Tl6MgI2Br6 (space group Fm-3m); r²SCAN+rVV10 shifted to the HSE06 gap; lowest photon energy with direct absorption coefficient α_dir ≥ 10 μm⁻¹: 3.83 eV; direct-transition absorption coefficient α(589 nm): 0.00 per μm; limiting efficiency of a 0.5-micrometre-thick solar cell based on the direct absorption spectrum: 2.4 %
Rb₆RhF₁₂ (space group P1̄); r²SCAN shifted to the HSE06 gap; lowest photon energy with direct absorption coefficient α_dir ≥ 10 μm⁻¹: 2.81 eV; direct-transition absorption coefficient α(589 nm): 0.00 per μm
KBaRhH₆ (space group F4̄3m); r²SCAN shifted to the HSE06 gap; lowest photon energy with direct absorption coefficient α_dir ≥ 10 μm⁻¹: 4.84 eV; direct-transition absorption coefficient α(589 nm): 0.00 per μm; limiting efficiency of a 0.5-micrometre-thick solar cell based on the direct absorption spectrum: 0.0 %
Gd₃Bi₅O₁₂ (space group I4̄3m); r²SCAN shifted to the HSE06 gap; lowest photon energy with direct absorption coefficient α_dir ≥ 10 μm⁻¹: 4.02 eV; direct-transition absorption coefficient α(589 nm): 0.00 per μm; limiting efficiency of a 0.5-micrometre-thick solar cell based on the direct absorption spectrum: 0.1 %
NaCeOsH₆ (space group F4̄3m); r²SCAN shifted to the HSE06 gap; lowest photon energy with direct absorption coefficient α_dir ≥ 10 μm⁻¹: 3.42 eV; direct-transition absorption coefficient α(589 nm): 0.00 per μm; limiting efficiency of a 0.5-micrometre-thick solar cell based on the direct absorption spectrum: 1.0 %
AcGaO₃ (space group Pm3̄m); r²SCAN shifted to the HSE06 gap; lowest photon energy with direct absorption coefficient α_dir ≥ 10 μm⁻¹: 6.99 eV; direct-transition absorption coefficient α(589 nm): 0.00 per μm; limiting efficiency of a 0.5-micrometre-thick solar cell based on the direct absorption spectrum: 0.0 %
C₄H₆ClCuN₁₀ (space group P2/c); r²SCAN+rVV10 shifted to the HSE06 gap; lowest photon energy with direct absorption coefficient α_dir ≥ 10 μm⁻¹: 1.66 eV; limiting efficiency of a 0.5-micrometre-thick solar cell based on the direct absorption spectrum: 21.8 %
cubic elpasolite Cs₂KYF₆; r²SCAN shifted to the HSE06 gap; lowest photon energy with direct absorption coefficient α_dir ≥ 10 μm⁻¹: 9.79 eV; direct-transition absorption coefficient α(589 nm): 0.00 per μm; limiting efficiency of a 0.5-micrometre-thick solar cell based on the direct absorption spectrum: 0.0 %